Computed values

Task: estimate the DFT-r2SCAN result for Ba₄AsS₃ (Pm3̄m).
Answer: computed energy gap 0.00 eV

Q: What does DFT-HSE06 give for ordered MgSe₀.₅S₀.₅ (P4̄m2)?
A: The computed energy gap is 3.83 eV.

Q: What does DFT-HSE06 give for Nd2V2O4(SeO3)4·H2O (C2/c) (remark: 4f levels left out)?
A: The computed energy gap is 3.40 eV.

Task: estimate the DFT-HSE06 result for VTaBaNaO₆ (P4/nmm).
Answer: computed energy gap 1.75 eV